First-principles data

Q: What does r2SCAN give for PbGeSn4S4TeSe (Cm) (remark: doubtful: the cell and its end members may not have kept one structure)?
A: The ΔH_mix relative to Pb2Sn4S4TeSe (Cm) and Ge2Sn4S4TeSe (Cm) is 5.244 meV atom⁻¹.